Calculations on the (100) surface plane of tetragonal Li2SrSnSe4 in #121 (3.5-Å-thick slab) with HSE06 hybrid DFT yield a theoretical minimum direct energy gap of 2.912 eV.
Calculations on tetragonal ordered CaCd0.5Zn0.5Te2 in #82 with DD-RSH-CAM yield a theoretical minimum direct energy gap of 3.242 eV.